{"formula": "NaScAg2Cl6", "sg": "R3", "case": "at 6 GPa", "xc": "HLE17", "remark": "doubtful", "harmonic mean of the directional hole effective masses [mₑ]": 2.881}
{"formula": "Ga2TaSbO8", "sg": "Cmmm", "case": "at 300 K", "xc": "DFT-r2SCAN", "frequency at 50% cumulative lattice thermal conductivity for 100 nm grains [cm^-1]": 122, "frequency at 90% cumulative lattice thermal conductivity for 100 nm grains [cm^-1]": 293}
{"formula": "Ta2VC2", "sg": "R-3m", "xc": "DFT-r2SCAN", "K0 [GPa]": 271}
{"formula": "YbHg3", "sg": "P63/mmc", "xc": "DFT-r2SCAN", "unscreened Drude plasma energy [eV]": 5.41, "energy of the lowest plasmon mode [eV]": 9.47, "negative of the ratio of the real to the imaginary part of the permittivity at 633 nm": 0.56, "percentage of solar radiation absorbed by an opaque slab [%]": 24, "visible light transmission (VLT) through a 10 nm film [%]": 25, "hyperbolic spectral bandwidth Δ(ħω) [eV]": 0.00}
{"formula": "AlB2-type NbB2", "sg": "P6/mmm", "xc": "r²SCAN+D3", "formation energy per atom [eV per atom]": -0.8, "experiment": "formation enthalpy -251 kJ/mol (298 K)"}
{"formula": "Mg4TiN4", "sg": "P-1", "case": "(-221) surface, ending in Mg4TiN4 over Mg4TiN4, from the bulk band edges", "xc": "DFT-r2SCAN", "surface IP [eV]": 4.2}
{"formula": "RbSmO2 (0001) [R-3m] grown on K3Bi (0001) [P63/mmc]", "xc": "r²SCAN+rVV10", "W_sep [J/m^2]": 0.717, "shortest nearest-neighbor distance across the interface [Å]": 2.63, "dipole-induced potential shift at the interface [eV]": -3.00}
{"formula": "Ca2Ga2O5", "sg": "Ima2", "case": "at 300 K", "xc": "DFT-r2SCAN", "cubic anharmonic force as a percentage of the harmonic force at classical thermal displacements": 17, "Γ_4ph as a percentage of Γ_total for heat-carrying phonons": 8, "percentage of lattice thermal conductivity from wave-like tunnelling": 20}